formula, space group, method, result
Pt4PdV3, Pmmm, r2SCAN with spin–orbit coupling, MAE per unit volume 1.87 MJ/m³; E_MCA 0.45 meV per magnetic atom
Pt3Co3Ti2, Pmmm, r2SCAN with spin–orbit coupling, MAE per unit volume 1.58 MJ/m³; E_MCA 0.35 meV per magnetic atom; magnetic anisotropy field HK 14 T; dimensionless magnetic hardness (κ) 4.83; upper limit of the energy product 17 kJ/m³; spin contribution to the magnetization 0.29 T
RhRu4V5, P4/mmm, r2SCAN with spin–orbit coupling, MAE per unit volume -0.092 MJ/m³; E_MCA -0.016 meV per magnetic atom; spin contribution to the magnetization 0.44 T
Ru3Y2Si, R-3m, r2SCAN with spin–orbit coupling, MAE per unit volume 2.61 MJ/m³; E_MCA 0.56 meV per magnetic atom
CuCo3Mg2, R-3m, r2SCAN with spin–orbit coupling, MAE per unit volume 1.53 MJ/m³; E_MCA 0.26 meV per magnetic atom; magnetic anisotropy field HK 5.8 T; dimensionless magnetic hardness (κ) 2.11; upper limit of the energy product 86 kJ/m³; spin contribution to the magnetization 0.66 T
Fe2RhPd9, P4/mmm, r2SCAN with spin–orbit coupling, MAE per unit volume -0.89 MJ/m³; E_MCA -0.48 meV per magnetic atom; spin contribution to the magnetization 0.76 T
Ti4AlTe8, F-43m, r2SCAN with spin–orbit coupling, MAE per unit volume -0.18 MJ/m³; E_MCA -0.13 meV per magnetic atom
In3Pt12V, P4/mmm, r2SCAN with spin–orbit coupling, MAE per unit volume 1.20 MJ/m³
CoLuH3, Cmcm, r2SCAN with spin–orbit coupling, MAE per unit volume 0.053 MJ/m³; E_MCA 0.014 meV per magnetic atom
InCuNi14, Amm2, r2SCAN with spin–orbit coupling, MAE per unit volume 0.22 MJ/m³; E_MCA 0.018 meV per magnetic atom; magnetic anisotropy field HK 0.96 T; dimensionless magnetic hardness (κ) 0.91; upper limit of the energy product 67 kJ/m³; spin contribution to the magnetization 0.58 T
CoMg, P4/nmm, r2SCAN with spin–orbit coupling, MAE per unit volume -1.97 MJ/m³; E_MCA -0.38 meV per magnetic atom; spin contribution to the magnetization 0.67 T
Co9Mn2Hf, R-3m, r2SCAN with spin–orbit coupling, MAE per unit volume 2.27 MJ/m³; E_MCA 0.19 meV per magnetic atom; magnetic anisotropy field HK 3.3 T; dimensionless magnetic hardness (κ) 0.97; upper limit of the energy product 609 kJ/m³; spin contribution to the magnetization 1.75 T
CoMg2O4, Fd-3m, r2SCAN with spin–orbit coupling, MAE per unit volume 0.067 MJ/m³; E_MCA 0.030 meV per magnetic atom
Co3VNb2, P63/mmc, r2SCAN with spin–orbit coupling, MAE per unit volume 0.75 MJ/m³; spin contribution to the magnetization 0.17 T
RuFeBa2O6, Fm-3m, r2SCAN with spin–orbit coupling, MAE per unit volume -0.23 MJ/m³; E_MCA -0.091 meV per magnetic atom
Mn2Ni5Pt, Pbam, r2SCAN with spin–orbit coupling, MAE per unit volume 0.42 MJ/m³; E_MCA 0.036 meV per magnetic atom; magnetic anisotropy field HK 0.78 T; dimensionless magnetic hardness (κ) 0.54; upper limit of the energy product 366 kJ/m³; spin contribution to the magnetization 1.36 T
Ni3Co13, Amm2, r2SCAN with spin–orbit coupling, MAE per unit volume 0.40 MJ/m³; E_MCA 0.027 meV per magnetic atom; magnetic anisotropy field HK 0.58 T; dimensionless magnetic hardness (κ) 0.41; upper limit of the energy product 534 kJ/m³; spin contribution to the magnetization 1.74 T
GaFe6Ge, P4/mmm, r2SCAN with spin–orbit coupling, MAE per unit volume -0.88 MJ/m³; E_MCA -0.089 meV per magnetic atom; spin contribution to the magnetization 1.81 T
Cr2CoAg2S6, C2/m, r2SCAN with spin–orbit coupling, MAE per unit volume 0.15 MJ/m³; E_MCA 0.097 meV per magnetic atom; magnetic anisotropy field HK 1.3 T; dimensionless magnetic hardness (κ) 1.57; upper limit of the energy product 15 kJ/m³; spin contribution to the magnetization 0.27 T
Ni4RhPt4, I4/mmm, r2SCAN with spin–orbit coupling, MAE per unit volume -3.65 MJ/m³; E_MCA -0.54 meV per magnetic atom; spin contribution to the magnetization 0.62 T
RhMn2S4, Imma, r2SCAN with spin–orbit coupling, MAE per unit volume 0.35 MJ/m³; E_MCA 0.14 meV per magnetic atom
MnCr14V, Cmmm, r2SCAN with spin–orbit coupling, MAE per unit volume 0.010 MJ/m³; E_MCA 0.0008 meV per magnetic atom
Zn4Pt5Co, P4/mmm, r2SCAN with spin–orbit coupling, MAE per unit volume -0.75 MJ/m³; E_MCA -0.66 meV per magnetic atom; spin contribution to the magnetization 0.21 T
MnCaO2, P4/mmm, r2SCAN with spin–orbit coupling, MAE per unit volume 0.29 MJ/m³; E_MCA 0.089 meV per magnetic atom